KSmIn₂I₆ [R3, rhombohedral] was studied in r²SCAN+rVV10, where its atomic volume equals 45.1 Å^3/atom.
Within DFT-HSE06, SrAg₃ [P6₃/mmc, hexagonal] is found to have an atomic volume of 25.4 Å^3/atom.
Within DFT-r2SCAN, a random alloy of NiₓPt₁₋ₓSi (x = 0.75) [Pnma, orthorhombic] is found to have an atomic volume of 12.8 Å^3/atom.
AgIn₃Sb₂Te₂ [P4̄m2, tetragonal] was studied in vdW-DF-C09, where its atomic volume equals 34.7 Å^3/atom.
Y4P3Bi [Pm-3m] (at 0.5 GPa) was studied in DFT-r2SCAN, where its atomic volume equals 25.0 Å^3/atom.
PtCu₂ [P6̄2m, hexagonal] was studied in DFT-PBEsol, where its atomic volume equals 13.1 Å^3/atom.
Within r²SCAN+D4+SOC, HgP2 [Pna21] (+1.5% uniaxial strain along [001]) is found to have an atomic volume of 22.6 Å^3/atom.
Within DFT-PBEsol, SrCaLa₂Ag₂Te₆ [Pm, monoclinic] is found to have an atomic volume of 31.3 Å^3/atom.